DFT results

Tc6Cs4S13 (space group C2/c) | r2SCAN+rVV10 | total spin moment per formula unit 0.00 μB
Y2Mn2O7 (space group Fd-3m) | r2SCAN meta-GGA | total magnetic moment 6.00 μB/formula unit
Bi4CuNiMg2Sm2 (space group Pmm2) | HSE06+D3 (remark: 4f moments left out) | total magnetic moment per formula unit 0.00 μB
SrSm3Si4 (space group Cmcm) | r2SCAN meta-GGA (remark: 4f moments left out) | net moment 0.00 μB per formula unit